Simulation summary

| Crystal | Symmetry | Theory | Result |
|---|---|---|---|
| rhombohedral SbF₃ | R3m | r2SCAN+rVV10 | unit cell volume (hexagonal axes, 12 atoms) 189.8 Å³; volume per atom 15.82 Å³ |
| cubic Hg₃CdSe₄ | P4̄3m | DFT (r2SCAN) | unit cell volume 236.0 Å³; number of formula units Z 1; volume per atom 29.50 Å³ |
| orthorhombic Ag₂LiCl₃ | Cmmm | DFT (r2SCAN) | unit cell volume 488.1 Å³; number of formula units Z 4 |
| tetragonal ordered Sc₀.₅Al₀.₅N | P4/mmm | PET-MAD-S 1.6 (machine-learned potential) | unit cell volume (4 atoms) 39.82 Å³; volume per atom 9.955 Å³ |
| rhombohedral Al₂Ti₂N | R3̄m | PET-OMat-S (machine-learned potential) | unit cell volume (hexagonal axes) 217.4 Å³; number of atoms in the cell 15 |
| cubic NiRuWTi | F4̄3m | DFT-PBE | unit cell volume (Z = 4) 229.1 Å³ |
| Mg2B2O | R-3m | DFT (r2SCAN) | unit cell volume (hexagonal axes, Z = 3) 143.4 Å³ |
| YZrNi2 | Pmma | DFT (r2SCAN) | unit cell volume (8 atoms) 145.0 Å³ |
| cubic Pd₂PtFe | Fm3̄m | DFT-PBEsol | unit cell volume (Z = 4) 229.3 Å³ |
| orthorhombic Y₃SrSi₄ | Pmmn | r2SCAN+rVV10 | unit cell volume 365.9 Å³; number of formula units Z 2; volume per atom 22.87 Å³ |
| Ca2Ga2GeO7 | P21 | DFT (r2SCAN) | unit cell volume 322.8 Å³; number of formula units Z 2; volume per atom 13.45 Å³ |
| monoclinic TiZrSe₂S₂ | P2/m | r2SCAN+D3(BJ) | unit cell volume 133.8 Å³; number of formula units Z 1 |
| PbY8In7O24 | P-1 | r2SCANh | unit cell volume 1047 Å³; number of atoms in the cell 80 |
| monoclinic Pb₂Sn₂ZnNi₂ | Cm | DFT (r2SCAN) | unit cell volume 290.2 Å³; number of formula units Z 2 |
| monoclinic Al₂SrO₄ | C2 | DFT (r2SCAN) | unit cell volume (Z = 4) 385.8 Å³ |
| monoclinic PbSeHBr | C2/m | r2SCAN+rVV10 | unit cell volume 406.4 Å³; number of formula units Z 4; volume per atom 25.40 Å³ |
| Nb6Cr | C2/m | N12 | unit cell volume 235.4 Å³; number of atoms in the cell 14 |
| RuPtAgAl | P-43m | DFT-PBEsol | unit cell volume 233.8 Å³; number of formula units Z 4 |
| trigonal Al₃MnTiZrHf | P3m1 | DFT-PBEsol | unit cell volume (7 atoms) 115.5 Å³ |
| hexagonal AgPdC₂ | P6₃/mmc | DFT (r2SCAN) | unit cell volume 101.5 Å³; number of formula units Z 2; volume per atom 12.69 Å³ |
| orthorhombic Fe₂PbF₆ | Fddd | PBE+U | unit cell volume 1140 Å³; number of formula units Z 8 |
| ReMoS2Se2 | P3m1 | PBE+D3(BJ) | unit cell volume 217.0 Å³; number of atoms in the cell 12 |
| hexagonal Ga₂W₁₀C₉ | P6̄m2 | DFT (r2SCAN) | unit cell volume 237.1 Å³; number of atoms in the cell 21 |
| tetragonal CuPd₃Ca₂Sb₄ | P4̄m2 | DFT (r2SCAN) | unit cell volume 223.6 Å³; number of atoms in the cell 10; volume per atom 22.36 Å³ |